Computed values

DFT-PBEsol gives Ru2PtAgAl6 [Amm2] a unit cell volume (20 atoms) of 284.0 Å³.
SG4 gives Nb6TiPt [Pm-3] a unit cell volume (8 atoms) of 137.4 Å³.
DFT-PBEsol gives ZnC4H4SeS3 [P1] a unit cell volume (13 atoms) of 218.4 Å³ and a volume per atom of 16.80 Å³.
DFT-r2SCAN predicts that Na2TiF6 [P-31m] has a unit cell volume (9 atoms) of 114.7 Å³.
PBE+D4 gives Li3PS4 [I-42m] a unit cell volume of 303.7 Å³ and a number of atoms in the cell of 16.
SevenNet-0 (machine-learned potential) gives RbNa3Li4O4 [Pm] a unit cell volume of 164.0 Å³, a number of formula units Z of 1 and a volume per atom of 13.66 Å³.
MS-B86bl gives D019 Fe3Ga [P63/mmc] a unit cell volume of 95.79 Å³ and a number of formula units Z of 2.
r2SCAN+rVV10 gives Zn3SeS2 [Cc] a unit cell volume (24 atoms) of 487.9 Å³.
PET-OMat-S (machine-learned potential) predicts that TiMoGe [Pnma] has a unit cell volume (Z = 4) of 191.7 Å³.
DFT-HSE06 gives TiNbNi2Al4 [Pmm2] a unit cell volume (8 atoms) of 114.3 Å³.
PET-OMat-S (machine-learned potential) predicts that CrRh4 [I4/m] has a unit cell volume (10 atoms) of 136.8 Å³.
DFT-HSE06 predicts that La4Al3 [R-3] has a unit cell volume (hexagonal axes, 42 atoms) of 1203 Å³ and a volume per atom of 28.63 Å³.
r2SCANh gives C15 ZrFe2 [Fd-3m] a unit cell volume of 370.3 Å³ and a number of atoms in the cell of 24.
r2SCANh predicts that PrNi [Cmcm] has a unit cell volume of 177.4 Å³ and a number of formula units Z of 4.
DFT (LDA) gives Ag2CdGeSe2S2 [C2] a unit cell volume of 372.1 Å³, a number of atoms in the cell of 16 and a volume per atom of 23.26 Å³.
DFT-r2SCAN gives BaGdO2 [R-3m] a unit cell volume (hexagonal axes) of 208.2 Å³, a number of atoms in the cell of 12 and a volume per atom of 17.35 Å³.
DFT-r2SCAN predicts that MAX-phase Ti2CGa has a unit cell volume of 109.1 Å³, a number of formula units Z of 2 and a volume per atom of 13.64 Å³.
DFT-PBE predicts that HfVO4 [Pc] has a unit cell volume of 129.6 Å³ and a number of formula units Z of 2.
DFT (LDA) predicts that Pt [Im-3m] has a unit cell volume of 29.83 Å³ and a number of atoms in the cell of 2.
DFT (LDA) gives Mg2CdO3 [C2/m] a unit cell volume of 249.0 Å³, a number of atoms in the cell of 24 and a volume per atom of 10.37 Å³.
r2SCAN+rVV10 predicts that NbS2I2 [P-1] has a unit cell volume (10 atoms) of 288.2 Å³.
HISS gives ZrRuFeSn [P-43m] a unit cell volume of 248.6 Å³, a number of formula units Z of 4 and a volume per atom of 15.54 Å³.
rev-vdW-DF2 gives YPbGe [Pm] a unit cell volume of 153.6 Å³ and a number of formula units Z of 2.
DFT-PBE gives LaMn2B6 [Immm] a unit cell volume (18 atoms) of 170.6 Å³.
r2SCAN+U predicts that Ba2CoRuO6 [I4/mmm] has a unit cell volume (Z = 2) of 259.6 Å³ and a volume per atom of 12.98 Å³.
DFT-r2SCAN gives Sr2CaGa [P4/mmm] a unit cell volume of 155.3 Å³, a number of atoms in the cell of 4 and a volume per atom of 38.82 Å³.
DFT-r2SCAN gives LiMgFeO3 [Imm2] a unit cell volume (Z = 2) of 107.4 Å³ and a volume per atom of 8.953 Å³.
r2SCAN+rVV10 gives BaZnSbI [R-3m] a unit cell volume (hexagonal axes) of 862.6 Å³ and a number of atoms in the cell of 24.
DFT-PBEsol predicts that MgIn2Sb [Cm] has a unit cell volume of 203.1 Å³ and a number of formula units Z of 2.
DFT-r2SCAN gives Ni3Pt2 [P21/m] a unit cell volume (10 atoms) of 128.7 Å³.
PBE+D3(BJ) predicts that PbZnAsI [Pmm2] has a unit cell volume of 136.8 Å³ and a number of atoms in the cell of 4.
DFT-r2SCAN gives Ba3Cu2O5 [Pmmn] a unit cell volume of 1341 Å³ and a number of formula units Z of 8.